crystal & space group & system & theory & remark & result \\
\hline
SrTi$_4$(PO$_4$)$_6$ & #148 & positive charge carriers (holes) & r2SCAN with spin–orbit coupling & The holes are so heavy that they may hop rather than move in bands, which the calculation assumes & highest power factor over relaxation time (300 K) 4.8 ×10¹⁰ W/(m K² s); highest power factor over relaxation time (600 K) 4.2 ×10¹⁰ W/(m K² s); highest power factor over relaxation time (900 K) 4.2 ×10¹⁰ W/(m K² s) \\
CuSnAsS$_4$ & #74 & positive charge carriers (holes) & r2SCAN with spin–orbit coupling & The undoped crystal's own electrons and holes change the coefficient by 10 μV/K or more up to 10¹⁸ per cm³ at 300 K, up to 10¹⁹ at 600 K and up to 10²⁰ at 900 K, and the second set's often at heavier doping and lower temperature too. Those values, of which some even have their sign reversed, hang on the gap, and on giving electrons and holes the same relaxation time. r2SCAN usually makes a gap too narrow. HSE06 gives these bands a gap of 0.66 eV & highest power factor over relaxation time (300 K) 20 ×10¹⁰ W/(m K² s); highest power factor over relaxation time (600 K) 38 ×10¹⁰ W/(m K² s); highest power factor over relaxation time (900 K) 49 ×10¹⁰ W/(m K² s) \\
AuInGeS$_3$ & #63 & electrons in the conduction band & r2SCAN with spin–orbit coupling & The undoped crystal's own electrons and holes change the coefficient by 10 μV/K or more up to 10¹⁸ per cm³ at 900 K, and the second set's often at heavier doping and lower temperature too. Those values hang on the gap, and on giving electrons and holes the same relaxation time. r2SCAN usually makes a gap too narrow. HSE06 gives these bands a gap of 1.23 eV & highest power factor over relaxation time (with a coefficient of at least 100 microvolt per K, 300 K) 5.2 ×10¹⁰ W/(m K² s) \\
beta-ZnP2 & P21/c & holes & r2SCAN with spin–orbit coupling & The undoped crystal's own electrons and holes change the coefficient by 10 μV/K or more up to 10¹⁸ per cm³ at 900 K, and the second set's often at heavier doping and lower temperature too. Those values hang on the gap, and on giving electrons and holes the same relaxation time. r2SCAN usually makes a gap too narrow. HSE06 gives these bands a gap of 1.45 eV & highest power factor over relaxation time (300 K) 9.7 ×10¹⁰ W/(m K² s); highest power factor over relaxation time (600 K) 23 ×10¹⁰ W/(m K² s); highest power factor over relaxation time (900 K) 37 ×10¹⁰ W/(m K² s) \\
LiTcO4·3H2O & P63mc & holes & r2SCAN with spin–orbit coupling & The holes are so heavy that they may hop rather than move in bands, which the calculation assumes & highest power factor over relaxation time (300 K) 11 ×10¹⁰ W/(m K² s); highest power factor over relaxation time (600 K) 17 ×10¹⁰ W/(m K² s); highest power factor over relaxation time (900 K) 18 ×10¹⁰ W/(m K² s) \\
CdBeTe2 & I-42d & holes & r2SCAN with spin–orbit coupling & - & highest power factor over relaxation time (300 K) 5.9 ×10¹⁰ W/(m K² s); highest power factor over relaxation time (600 K) 17 ×10¹⁰ W/(m K² s); highest power factor over relaxation time (900 K) 32 ×10¹⁰ W/(m K² s) \\
CaPdTeO$_6$ & #163 & electrons in the conduction band & r2SCAN with spin–orbit coupling & The electrons are so heavy that they may hop rather than move in bands, which the calculation assumes & highest power factor over relaxation time (300 K) 20 ×10¹⁰ W/(m K² s); highest power factor over relaxation time (600 K) 24 ×10¹⁰ W/(m K² s); highest power factor over relaxation time (900 K) 24 ×10¹⁰ W/(m K² s) \\
chalcopyrite LiInSe2 & I-42d & electrons & HSE06 with spin–orbit coupling & - & highest power factor over relaxation time (300 K) 2.0 ×10¹⁰ W/(m K² s); highest power factor over relaxation time (600 K) 5.3 ×10¹⁰ W/(m K² s); highest power factor over relaxation time (900 K) 9.2 ×10¹⁰ W/(m K² s) \\
lanthanum oxysulfate (La$_2$O$_2$(SO$_4$)) & #15 & positive charge carriers (holes) & HSE06 with spin–orbit coupling & - & highest power factor over relaxation time (300 K) 29 ×10¹⁰ W/(m K² s); highest power factor over relaxation time (600 K) 35 ×10¹⁰ W/(m K² s); highest power factor over relaxation time (900 K) 34 ×10¹⁰ W/(m K² s) \\
lithium hexafluoroplatinate(IV) (Li$_2$PtF$_6$) & #136 & positive charge carriers (holes) & r2SCAN with spin–orbit coupling & The holes are so heavy that they may hop rather than move in bands, which the calculation assumes & highest power factor over relaxation time (300 K) 3.2 ×10¹⁰ W/(m K² s); highest power factor over relaxation time (600 K) 2.0 ×10¹⁰ W/(m K² s); highest power factor over relaxation time (900 K) 1.4 ×10¹⁰ W/(m K² s) \\
Ruddlesden–Popper La$_2$Ag$_2$Ti$_3$O$_{10}$ & - & electrons in the conduction band & r2SCAN with spin–orbit coupling & - & highest power factor over relaxation time (300 K) 5.2 ×10¹⁰ W/(m K² s); highest power factor over relaxation time (600 K) 15 ×10¹⁰ W/(m K² s); highest power factor over relaxation time (900 K) 26 ×10¹⁰ W/(m K² s) \\
Sr$_2$Bi$_2$O$_2$Te$_3$ & #12 & positive charge carriers (holes) & r2SCAN with spin–orbit coupling & The undoped crystal's own electrons and holes change the coefficient by 10 μV/K or more up to 10¹⁹ per cm³ at 900 K, and the second set's often at heavier doping and lower temperature too. Those values hang on the gap, and on giving electrons and holes the same relaxation time. r2SCAN usually makes a gap too narrow. HSE06 gives these bands a gap of 0.84 eV & highest power factor over relaxation time (with a coefficient of at least 100 microvolt per K, 300 K) 9.2 ×10¹⁰ W/(m K² s) \\